Compound	Symmetry	Theory	MLIP-predicted lowest ω_opt(Γ) (< 0 if imaginary) [cm^-1]	Highest Γ-point phonon frequency without LO-TO splitting (machine-learning potential) [cm^-1]	Minimum phonon frequency over cell-doubling q-points with a machine-learned interatomic potential (negative values denote imaginary frequencies) [cm^-1]	Wavenumber of the largest imaginary mode from a machine-learned force field (written as negative, 0 if absent) [cm^-1]	MLIP maximum phonon frequency [cm^-1]
PtLa2Ge2	I41md	a learned potential, harmonic, on a structure that the potential relaxed and DFT didn't	20	243	-14	-14	243